Compound	Symmetry	System	Method	Remark	Result
SnZrHfS$_{6}$	Cm	+2% biaxial strain in the (001) plane	PET-MAD-S 1.6+D3(BJ) (machine-learned potential)	-	wavenumber of the lowest-lying optical phonon at the Brillouin zone centre (negative if imaginary) 50.55 cm-1
junction between β-(Al$_{x}$In$_{1-x}$)$_{2}$O$_{3}$ (x = 0.75) and β-Al$_{x}$In$_{1-x}$GaO$_{3}$ (x = 0.75), (001) orientation, at the in-plane lattice constant of β-Ga$_{2}$O$_{3}$	-	-	a dielectric-dependent hybrid + SOC	-	E$_{c}$(β-Al$_{0.75}$In$_{0.25}$GaO$_{3}$) - E$_{c}$(β-Al$_{1.5}$In$_{0.5}$O$_{3}$) -0.401 eV; calculated band gap E$_{g}$ of β-Al$_{1.5}$In$_{0.5}$O$_{3}$ 6.107 eV; calculated band gap E$_{g}$ of β-Al$_{0.75}$In$_{0.25}$GaO$_{3}$ 5.496 eV
LaBa$_{3}$	P$\bar{6}$m2	-	r²SCAN	-	calculated energy gap 0.00 eV
CuSCN	P63mc	Mg on Cu's site	r²SCAN with HSE06 band edges	further charges may be stable	trap level E$_{t}$ − E$_{v}$ (+/-) 1.28 eV; trap depth E$_{c}$ − E$_{t}$ (+/-) 1.92 eV
Ge$_{3}$Si$_{6}$C	Imm2	neutral Si on the Ge site (site 1 of 3), 50-atom cell	GFN1-xTB (tight binding)	-	average DOS within approximately ±0.4 eV of the Fermi level 0.085 states/eV per atom
γ-BiB$_{3}$O$_{6}$	-	B-site Be, site 4e at 0.32 0.66 0.79, in the growth that favours it most	r²SCAN with HSE06 band edges	further charges may be stable	defect formation energy E^f for a mid-gap Fermi level 0.19 eV
a-(HfO$_{2}$)$_{0.684}$(Al$_{2}$O$_{3}$)$_{0.316}$	-	-	r²SCAN+rVV10	a learned potential made the glass	density 7.00 g cm⁻³
B33 PtHf	-	(110)-oriented surface	r²SCAN	-	surface formation energy 1.98 J m⁻²
Sn2(SO4)3	P-1	O vacancy, site 2i at 0.32 0.39 0.86	r²SCAN+rVV10 with HSE06 band edges	further charges may be stable; From another starting structure this defect rearranged the whole cell, so a lower form exists, its energies are upper limits, and its levels may be wrong	trap level E$_{t}$ − E$_{v}$ (2+/0) 0.84 eV; trap depth E$_{c}$ − E$_{t}$ (2+/0) 3.77 eV
Pd$_{3}$NdS$_{4}$	Pm$\bar{3}$n	-	r²SCAN	-	mean on-site force constant Φ$_{ii}$ of Nd 85 N/m; mean on-site force constant Φ$_{ii}$ of Pd 140 N/m; mean on-site force constant Φ$_{ii}$ of S 148 N/m
HgPb$_{6}$Cl$_{12}$	R$\bar{3}$	-	r²SCAN+rVV10	-	Pb–Cl nearest-neighbor distance 2.83 angstrom; Hg–Cl nearest-neighbor distance 3.66 angstrom
Sn$_{2}$Y$_{4}$K$_{2}$S$_{11}$	P4/ncc	-	r²SCAN+rVV10	-	potassium 3p occupation number per atom 6.0; DOS-weighted average of E − E$_{VBM}$ over occupied K 3p states -12.51 eV; yttrium 4d occupation number per atom 1.8; tin 5s occupation number per atom 1.2; DOS-weighted average of E − E$_{VBM}$ over occupied Sn 5s states -7.53 eV; tin 5p occupation number per atom 1.9
CsB$_{3}$Se$_{5}$	P2$_{1}$/c	-	r²SCAN	-	calculated energy gap 2.60 eV
AlNiFeNb	F$\bar{4}$3m	-	r²SCAN	-	average volume of niobium atoms by Bader partitioning 13.6 Å^3; average volume of iron atoms by Bader partitioning 16.1 Å^3; average volume of nickel atoms by Bader partitioning 15.6 Å^3; average volume of aluminum atoms by Bader partitioning 7.7 Å^3
C14 WBe2	P63/mmc	-	r²SCAN	-	ε$_{1}$ at 633 nm 3.9; imaginary part of the relative permittivity at 633 nm 29
ordered TiS$_{2}$Br$_{1.5}$Cl$_{0.5}$	P1	-	HSE06+D3(BJ)	-	calculated energy gap 1.80 eV
Ca2CuZn	P4/mmm	-	r²SCAN	-	Zn-site field-gradient asymmetry parameter 0.00; magnitude of the Zn quadrupole coupling constant 0.814 MHz; maximum zinc nuclear quadrupole resonance (NQR) frequency 0.244 MHz
ZrVRu2	P4/mmm	-	PBEsol	-	volume 15.0 Å³ per atom
Y$_{2}$C$_{3}$O$_{9}$	I2$_{1}$3	-	r²SCAN	-	wavenumber of the most intense Raman band 1139 cm-1; integrated intensity of the strongest Raman line as a percentage of the total 16; scattering efficiency of the strongest Raman line 26 ×10⁻⁹ per cm per sr; total Raman scattering efficiency 160 ×10⁻⁹ per cm per sr; average electronic dielectric constant 2.65
Cd$_{3}$SeS$_{2}$	Fdd2	S on the Cd site, site 16b at 0.01 0.08 0.5	r²SCAN+rVV10 with HSE06 band edges	-	emission bandwidth at 300 K for electron capture by a center of charge +1 0.45 eV
MgEuSi	Pnma	151Eu Mössbauer effect	r²SCAN	-	Eu isomer shift relative to EuF$_{3}$ -8.1 mm/s; Eu quadrupole coupling constant 9.06 mm/s; V$_{zz}$(Eu) 7.21 ×10²¹ V/m²; Eu-site field-gradient asymmetry parameter 0.28
CdPb$_{2}$TeO$_{6}$	C2/c	-	r²SCAN	-	tellurium 5s occupation number per atom 0.7; DOS-weighted average of E − E$_{VBM}$ over occupied Te 5s states -9.69 eV; tellurium 5p occupation number per atom 1.2; DOS-weighted average of E − E$_{VBM}$ over occupied Te 5p states -5.45 eV; oxygen 2p occupation number per atom 5.0; DOS-weighted average of E − E$_{VBM}$ over occupied O 2p states -2.50 eV
SnMgYLuO$_{6}$	Pc	-	r²SCAN	-	calculated direct band gap 4.86 eV
HfSc$_{3}$K$_{3}$S$_{8}$	R$\bar{3}$m	-	r²SCAN	-	calculated smallest direct gap including spin–orbit coupling (SOC) 1.88 eV